Calculated properties

compound; space group; case; functional; defect's Huang-Rhys factor; room-temperature width of the acceptor's emission band [eV]
LaV3O9; P21/m; N on O's site; the study of a defect (r2SCAN, along one configuration coordinate); 13.3; 0.635